Calculated properties

At the r²SCAN+rVV10 level, Sr5Sb3F [I4/mcm] shows a shear modulus of 24.9 GPa, a modulus of elasticity of 61.1 GPa, a Poisson's ratio ν of 0.22, a ρ of 4.69 g cm⁻³, an incompressibility K of 37.0 GPa and an A^U of 0.19.
According to r²SCAN+rVV10, C24H20N6O2 [P-1] has a shear modulus of 7.1 GPa, a modulus of elasticity of 18.6 GPa, a Poisson's ratio ν of 0.31, a ρ of 1.51 g cm⁻³, an incompressibility K of 14.9 GPa and an A^U of 5.6.
According to r²SCAN+rVV10, ScBi [P63/mmc] has a shear modulus of 39.5 GPa and a modulus of elasticity of 98.6 GPa.
According to r2SCAN, HoCoSi [Pnma] has a shear modulus of 63.5 GPa, a modulus of elasticity of 158 GPa, a Poisson's ratio ν of 0.24, a ρ of 8.53 g cm⁻³, an incompressibility K of 97.9 GPa and an A^U of 1.3.
According to r2SCAN, CaIn6Ga2 [C2/m] has a shear modulus of 10.7 GPa, a modulus of elasticity of 29.6 GPa, a Poisson's ratio ν of 0.38, a ρ of 6.46 g cm⁻³, an incompressibility K of 42.5 GPa and an A^U of 1.2.
At the r2SCAN level, Zr2Pd2Ag [P4/mbm] shows a shear modulus of 44.8 GPa, a modulus of elasticity of 121 GPa, a Poisson's ratio ν of 0.35, a ρ of 8.90 g cm⁻³, an incompressibility K of 138 GPa and an A^U of 0.24.
According to r2SCAN, scheelite-type strontium tungstate has a shear modulus of 35.5 GPa, a modulus of elasticity of 91.8 GPa, a Poisson's ratio ν of 0.29, a ρ of 6.33 g cm⁻³, an incompressibility K of 72.9 GPa and an A^U of 0.45. When it is measured, the density is 6.372 g/cm³ (tetragonal, X-ray) and the bulk modulus is 64 GPa.
At the r²SCAN+rVV10 level, La6PTe5 [C2/m] shows a shear modulus of 29.7 GPa, a modulus of elasticity of 76.7 GPa, a Poisson's ratio ν of 0.29, a ρ of 6.35 g cm⁻³, an incompressibility K of 60.8 GPa and an A^U of 2.8.
According to r²SCAN+rVV10, AgHg2InSe4 [Cm] has a shear modulus of 12 GPa and a modulus of elasticity of 33 GPa.
At the r²SCAN+U level, Ba4FeRuO8 [Cmmm] shows a shear modulus of 51.5 GPa, a modulus of elasticity of 133 GPa, a Poisson's ratio ν of 0.29, a ρ of 6.40 g cm⁻³, an incompressibility K of 108 GPa and an A^U of 0.20.
At the r2SCAN level, K6Na14ZnTl18 [Pm-3] shows a shear modulus of 14.3 GPa, a modulus of elasticity of 34.3 GPa, a Poisson's ratio ν of 0.20, a ρ of 6.04 g cm⁻³, an incompressibility K of 19.1 GPa and an A^U of 0.03.
At the r2SCAN level, YScF6 [Fm-3m] shows a shear modulus of 36 GPa and a modulus of elasticity of 94 GPa.
According to r2SCAN, InGa7As8 [F-43m] has a shear modulus of 44.0 GPa, a modulus of elasticity of 109 GPa, a Poisson's ratio ν of 0.24, a ρ of 5.32 g cm⁻³, an incompressibility K of 69.8 GPa and an A^U of 0.43.
According to r2SCAN, Ag2CdSiS4 [P21] has a shear modulus of 14 GPa and a modulus of elasticity of 39 GPa.
According to r²SCAN+rVV10, Ge3I4Br2 [C2/m] has a shear modulus of 9 GPa and a modulus of elasticity of 22 GPa.
At the r²SCAN+rVV10 level, C6H6AgLiN4 [P21/c] shows a shear modulus of 4.5 GPa, a modulus of elasticity of 11.9 GPa, a Poisson's ratio ν of 0.33, a ρ of 1.87 g cm⁻³, an incompressibility K of 10.5 GPa and an A^U of 2.6.